First-principles data

r²SCAN predicts that trigonal Ba2Pd4InGe (P-3m1) has a number of electrons in occupied 5p states per In atom of 2.3, an occupied In 5p band centre relative to EF of -2.61 eV, a number of electrons in occupied 4s states per Ge atom of 1.5, an occupied Ge 4s band centre relative to EF of -8.75 eV, a number of electrons in occupied 4p states per Ge atom of 3.2 and an occupied Ge 4p band centre relative to EF of -2.81 eV.
r²SCAN gives Ti2CrFeIr2Al2 (P-4m2) a number of electrons in occupied 5d states per Ir atom of 8.0, an occupied Ir 5d band centre relative to EF of -3.79 eV, a number of electrons in occupied 3p states per Al atom of 2.5 and an occupied Al 3p band centre relative to EF of -3.85 eV.
r²SCAN predicts that monoclinic Mg6Zn5 (C2/m) has a number of electrons in occupied 3d states per Zn atom of 10 and an occupied Zn 3d band centre relative to EF of -7.68 eV.
r²SCAN gives SrCaPdSi3 (Fmmm) a number of electrons in occupied 4d states per Pd atom of 9.4, an occupied Pd 4d band centre relative to EF of -3.31 eV, a number of electrons in occupied 3p states per Si atom of 3.3 and an occupied Si 3p band centre relative to EF of -2.69 eV.
r²SCAN predicts that orthorhombic NbCoPt2 (Pmmn) has a number of electrons in occupied 4d states per Nb atom of 4.2, an occupied Nb 4d band centre relative to EF of -3.42 eV, a number of electrons in occupied 3d states per Co atom of 7.7, an occupied Co 3d band centre relative to EF of -2.47 eV, a number of electrons in occupied 5d states per Pt atom of 8.9 and an occupied Pt 5d band centre relative to EF of -4.25 eV.
r²SCAN predicts that orthorhombic MgHf2In3 (Cmmm) has a number of electrons in occupied 5d states per Hf atom of 3.3, an occupied Hf 5d band centre relative to EF of -1.95 eV, a number of electrons in occupied 5s states per In atom of 1.1, an occupied In 5s band centre relative to EF of -6.23 eV, a number of electrons in occupied 5p states per In atom of 2.4 and an occupied In 5p band centre relative to EF of -3.25 eV.
r²SCAN+rVV10 gives Cs2GeO2S (C2/m) a number of electrons in occupied 5p states per Cs atom of 5.9, a mean energy of the filled cesium 5p states measured from the valence band edge of -7.15 eV, a number of electrons in occupied 4s states per Ge atom of 0.7, a mean energy of the filled germanium 4s states measured from the valence band edge of -7.20 eV, a number of electrons in occupied 4p states per Ge atom of 1.4 and a mean energy of the filled germanium 4p states measured from the valence band edge of -4.46 eV.
r²SCAN predicts that orthorhombic Sc2O2Se (Fddd) has a number of electrons in occupied 3d states per Sc atom of 1.3, a mean energy of the filled scandium 3d states measured from the valence band edge of -3.72 eV, a number of electrons in occupied 2p states per O atom of 4.9, a mean energy of the filled oxygen 2p states measured from the valence band edge of -4.08 eV, a number of electrons in occupied 4p states per Se atom of 4.8 and a mean energy of the filled selenium 4p states measured from the valence band edge of -1.80 eV.
r²SCAN predicts that monoclinic CaAg2Ge (Cm) has a number of electrons in occupied 4d states per Ag atom of 9.8, an occupied Ag 4d band centre relative to EF of -5.03 eV, a number of electrons in occupied 4s states per Ge atom of 1.6, an occupied Ge 4s band centre relative to EF of -8.52 eV, a number of electrons in occupied 4p states per Ge atom of 3.5 and an occupied Ge 4p band centre relative to EF of -2.79 eV.
r²SCAN+rVV10 predicts that cubic Cs2PoBr6 (Fm-3m) has a number of electrons in occupied 5p states per Cs atom of 6.0, a mean energy of the filled cesium 5p states measured from the valence band edge of -6.58 eV, a number of electrons in occupied 6p states per Po atom of 2.7, a number of electrons in occupied 4p states per Br atom of 5.5 and a mean energy of the filled bromine 4p states measured from the valence band edge of -1.20 eV.
r²SCAN predicts that orthorhombic LaIr3Al5 (Pnma) has a number of electrons in occupied 3p states per Al atom of 2.1 and an occupied Al 3p band centre relative to EF of -3.86 eV.
r²SCAN predicts that tetragonal Ce2Sc2Si2O (I4/mmm) has a number of electrons in occupied 3p states per Si atom of 3.2, an occupied Si 3p band centre relative to EF of -2.11 eV, a number of electrons in occupied 2p states per O atom of 4.9 and an occupied O 2p band centre relative to EF of -6.29 eV.
r²SCAN predicts that orthorhombic Ta6Mo5Pt (Immm) has a number of electrons in occupied 5d states per Ta atom of 3.8, an occupied Ta 5d band centre relative to EF of -2.42 eV, a number of electrons in occupied 4d states per Mo atom of 5.4, an occupied Mo 4d band centre relative to EF of -2.18 eV, a number of electrons in occupied 5d states per Pt atom of 8.7 and an occupied Pt 5d band centre relative to EF of -4.66 eV.
r²SCAN gives monoclinic NiRhAs4 (P21/c) a number of electrons in occupied 4p states per As atom of 3.3 and an occupied As 4p band centre relative to EF of -3.26 eV.
r²SCAN gives orthorhombic LiAu5 (Cmmm) a number of electrons in occupied 5d states per Au atom of 9.8 and an occupied Au 5d band centre relative to EF of -4.40 eV.
r²SCAN gives Fr2RbBiF6 (P21/c) a number of electrons in occupied 4p states per Rb atom of 6.0, a mean energy of the filled rubidium 4p states measured from the valence band edge of -8.36 eV, a number of electrons in occupied 6s states per Bi atom of 1.9, a mean energy of the filled bismuth 6s states measured from the valence band edge of -7.13 eV, a number of electrons in occupied 6p states per Bi atom of 1.0 and a mean energy of the filled bismuth 6p states measured from the valence band edge of -3.78 eV.